DFT results

With r2SCAN, we obtain for the P<sub>i</sub> defect in V<sub>5</sub>C<sub>2</sub> (space group C2/c) a change of the cell's net moment with one P atom added of 0.00 μB.